Calculated properties

Calculations on YRbTe2 (P63/mmc) (T = 600 K) with r²SCAN+rVV10 yield a κ_ph ∥ a of 1.5 W/m·K, a phonon thermal conductivity along b of 1.5 W/m·K and a c-axis lattice thermal conductivity of 0.98 W/m·K.
With DFT-r2SCAN, we obtain for moganite (SiO2) (T = 600 K) a κ_ph ∥ a of 3.9 W/m·K, a phonon thermal conductivity along b of 2.2 W/m·K and a c-axis lattice thermal conductivity of 3.7 W/m·K.
With r²SCAN+U, we obtain for BaMn(BO3)2 (R-3) (at 300 K) a phononic part of the thermal conductivity of 6.7 W/m·K, a κ_lat without phonon-isotope scattering of 6.7 W/m·K, a lattice thermal conductivity at a grain size of 100 nm of 4.4 W/m·K, a thermal diffusivity due to phonons of 3.0 mm²/s, a constant-volume volumetric heat capacity ρc_v of 2.23 MJ/(m³ K) and a heat-capacity-weighted mean anharmonic linewidth relative to frequency (%) of 1.6.
Calculations on Hf2RuPdSb2 (I-42d) (at 300 K) with DFT-r2SCAN yield a phononic part of the thermal conductivity of 12 W/m·K, a κ_lat without phonon-isotope scattering of 12 W/m·K, a lattice thermal conductivity at a grain size of 100 nm of 6.7 W/m·K, a thermal diffusivity due to phonons of 6.3 mm²/s, a constant-volume volumetric heat capacity ρc_v of 1.90 MJ/(m³ K) and a heat-capacity-weighted mean anharmonic linewidth relative to frequency (%) of 0.51.
Calculations on CdLaCsTe3 (Cmcm) (T = 300 K) with r²SCAN+rVV10 yield a phononic part of the thermal conductivity of 0.85 W/m·K, a κ_lat without phonon-isotope scattering of 0.86 W/m·K, a lattice thermal conductivity at a grain size of 100 nm of 0.70 W/m·K, a thermal diffusivity due to phonons of 0.83 mm²/s, a constant-volume volumetric heat capacity ρc_v of 1.03 MJ/(m³ K) and a heat-capacity-weighted mean anharmonic linewidth relative to frequency (%) of 2.5.
With DFT-r2SCAN, we obtain for Rb2LiLaB2O6 (P21/c) (T = 300 K) a κ_ph ∥ a of 0.87 W/m·K, a phonon thermal conductivity along b of 0.96 W/m·K and a c-axis lattice thermal conductivity of 1.1 W/m·K.
With DFT-r2SCAN, we obtain for CuSeO4 (Pnma) (T = 600 K) a κ_ph ∥ a of 1.7 W/m·K, a phonon thermal conductivity along b of 1.5 W/m·K and a c-axis lattice thermal conductivity of 1.3 W/m·K.
Calculations on B8O (Cm) (T = 300 K) with DFT-r2SCAN yield a κ_ph ∥ a of 130 W/m·K, a phonon thermal conductivity along b of 110 W/m·K and a c-axis lattice thermal conductivity of 97 W/m·K.
Calculations on CuGd2O4 (Cmce) (T = 300 K) with DFT-r2SCAN yield a phononic part of the thermal conductivity of 6.9 W/m·K, a κ_lat without phonon-isotope scattering of 7.0 W/m·K, a lattice thermal conductivity at a grain size of 100 nm of 5.3 W/m·K, a thermal diffusivity due to phonons of 2.6 mm²/s, a constant-volume volumetric heat capacity ρc_v of 2.66 MJ/(m³ K) and a heat-capacity-weighted mean anharmonic linewidth relative to frequency (%) of 2.4.
Calculations on perovskite LuGaO3 (Pnma) (at 600 K) with DFT-r2SCAN yield a κ_ph ∥ a of 3.2 W/m·K, a phonon thermal conductivity along b of 3.2 W/m·K and a c-axis lattice thermal conductivity of 3.4 W/m·K.
With r²SCAN+rVV10, we obtain for InSe3 (P1) (T = 300 K) a phononic part of the thermal conductivity of 1.1 W/m·K, a κ_lat without phonon-isotope scattering of 1.1 W/m·K, a lattice thermal conductivity at a grain size of 100 nm of 0.92 W/m·K, a thermal diffusivity due to phonons of 0.82 mm²/s, a constant-volume volumetric heat capacity ρc_v of 1.37 MJ/(m³ K) and a heat-capacity-weighted mean anharmonic linewidth relative to frequency (%) of 2.2.
With DFT-r2SCAN, we obtain for ZnSr2N2 (I4/mmm) (T = 600 K) a phononic part of the thermal conductivity of 3.5 W/m·K, a κ_lat without phonon-isotope scattering of 3.5 W/m·K, a lattice thermal conductivity at a grain size of 100 nm of 2.9 W/m·K, a thermal diffusivity due to phonons of 1.7 mm²/s, a constant-volume volumetric heat capacity ρc_v of 2.09 MJ/(m³ K) and a heat-capacity-weighted mean anharmonic linewidth relative to frequency (%) of 5.0.